Calculated properties

## CuIn3Sb2Te2 [P-4m2]
HSE06 results
computed bandgap: 0.5 eV

## wurtzite magnesium telluride, start: r²SCAN
GW (G0W0 from r2SCAN) results
computed bandgap: 4.1 eV
observed: band gap 3.49 eV (β, wurtzite, direct)

## WPtAu [P4/nmm], (100) surface, film thickness 9.7 Å
r2SCAN results
E_surf: 2.2 J m-2

## TiWB [Cmcm]
r2SCAN results
imaginary part of the interband dielectric function at 0.5 eV: 34
imaginary part of the interband dielectric function at 0.75 eV: 29
imaginary part of the interband dielectric function at 1 eV: 22
imaginary part of the interband dielectric function at 1.25 eV: 28
imaginary part of the interband dielectric function at 1.5 eV: 24
imaginary part of the interband dielectric function at 2 eV: 24

## K2AgAuF6 [I4/mmm]
r2SCAN results
energy above the ground-state hull: 67 meV per atom
E_coh: 3.27 eV atom⁻¹
ρ: 4.71 g/cm3
ΔEf with SOC: -1.946 eV atom⁻¹

## CrP2O7 [C2/c]
r2SCAN+U results
average net Bader charge per Cr atom: 2.20 e
average net Bader charge per P atom: 3.89 e
average net Bader charge per O atom: -1.43 e

## ZrSn2 [Fddd], (111) surface, terminated by Sn over Sn and Zr
r2SCAN results
work function: 4.2 eV

## Mg4CuAu3 [R-3m]
r2SCAN results
hyperbolic bandwidth: 0.00 eV
absorptive part ε2 of the interband dielectric function averaged from 800 to 2500 nm: 28

## P-4m2 AlInAs2(112) [zincblende (110)] on Ia-3 Dy2O3(110)
r2SCAN+rVV10 with HSE06 band edges results
remark: 4f levels left out
valence band offset ΔEv (positive if lower in Dy2O3): 2.58 eV
conduction band offset ΔEc (positive if lower in Dy2O3): -1.51 eV

## CaVB4 [P6/mmm]
r2SCAN results
NN B–B separation: 1.76 Å
nearest-neighbour bond length d(V–B): 2.32 Å
nearest-neighbour bond length d(Ca–B): 2.73 Å

## zinc silicon phosphide [Pna21], (010) surface
r2SCAN results
valence band maximum below the vacuum level: 5.7 eV

## K3AgS2 [R-3c]
r2SCAN+rVV10 results
energy above the ground-state hull: 0.0 meV per atom
E_coh: 3.06 eV atom⁻¹
ρ: 2.58 g/cm3

## melt-quenched amorphous Sn0.48In0.3Ga0.22Ox
r2SCAN+rVV10 results
remark: a learned potential made the glass
harmonic heat capacity at 500 K: 0.454 kJ/(kg K)
harmonic heat capacity at 600 K: 0.469 kJ/(kg K)

## Sr7Sb3O2 [I4/mmm]
r2SCAN+rVV10 results
ΔHf: -1.8 eV atom⁻¹

## La3Ga5TaO14 [P321]
r2SCAN results
ρ: 6.32 g/cm3

## CrOBr2 [Immm]
r2SCAN results
T_MFA: 673 K
TCW: 673 K

## CaZrCo4P4 [P4/mmm]
r2SCAN+SOC results
spin magnetization μ₀M: 0.25 T

## Ba8P5 [C2/m]
r2SCAN+rVV10 results
PDOS(EF) of barium 5d orbitals per eV per atom of Ba: 0.17
PDOS(EF) of phosphorus 3p orbitals per eV per atom of P: 0.089

## KZrF5·H2O [P21/c]
r2SCAN results
valence-band separation Ev1 − Ev2: 0.00 eV

## CdZnGe2As4 [I-4]
r2SCAN results
ρ: 5.41 g/cm3
energy above the convex hull of competing phases: 10 meV per atom
E_coh: 2.90 eV atom⁻¹

## copper aluminum ditelluride [Pm], positive charge carriers (holes)
HSE06+SOC results
thermopower S with 1e+18 carriers/cm³ at 600 K: 516 μV K⁻¹
thermopower S with 1e+19 carriers/cm³ at 600 K: 324 μV K⁻¹
thermopower S with 1e+20 carriers/cm³ at 600 K: 169 μV K⁻¹
thermopower S with 1e+21 carriers/cm³ at 600 K: 81 μV K⁻¹

## Mg4ZnIn7 [P-3m1]
r2SCAN results
computed bandgap: 0.0 eV

## LiMn3Br8 [R-3m]
r2SCAN+U+rVV10 results
log-log slope of magnetic moment versus volume: 0.06
bulk modulus under hydrostatic loading: 19.7 GPa

## Sc2Pt2In3Ga [Cm]
r2SCAN results
nearest-neighbour bond length d(Pt–Ga): 2.55 Å
nearest-neighbour bond length d(Pt–In): 2.71 Å
nearest-neighbour bond length d(Sc–Pt): 2.80 Å
nearest-neighbour bond length d(Sc–Ga): 2.96 Å

## Bi2MnBr8 [C2/m]
r2SCAN+U+rVV10 results
total magnetic moment per atom: 0.5 μ_B/atom

## thallium metaphosphate [P21/c], positive charge carriers (holes)
r2SCAN+SOC results
maximum S²σ/τ at 300 K: 13 ×10¹⁰ W/(m K² s)
maximum S²σ/τ at 600 K: 23 ×10¹⁰ W/(m K² s)
maximum S²σ/τ at 900 K: 27 ×10¹⁰ W/(m K² s)

## BaB2O4 [R-3c], at 300 K
r2SCAN results
heat capacity at constant volume (Cv): 1.77 MJ/(m³ K)

## SrAgAs [P-62m], at a temperature of 300 K
r2SCAN results
cubic anharmonicity of the forces at classical thermal amplitudes as a percentage of the harmonic term: 21
percentage contribution of four-phonon processes to the scattering of heat-carrying phonons: 16
tunnelling contribution as a percentage of thermal conductivity: 19

## YMg11Cu [C2/m]
r2SCAN results
hyperbolic bandwidth: 0.00 eV
absorptive part ε2 of the interband dielectric function averaged from 800 to 2500 nm: 57

## Hf3Ni4Bi2Sb2 [I-42m]
r2SCAN results
remark: without LO-TO splitting
highest-frequency Γ mode without LO–TO splitting: 226 cm^-1

## ordered MgSe0.5S0.5 [P-6m2]
r2SCAN+rVV10 results
volume per atom: 19 Å^3/atom

## Zr2TaAl2 [P4/mbm]
r2SCAN results
PDOS(EF) of zirconium 4d orbitals per eV per atom of Zr: 0.84
PDOS(EF) of tantalum 5d orbitals per eV per atom of Ta: 1.40
PDOS(EF) of aluminum 3p orbitals per eV per atom of Al: 0.15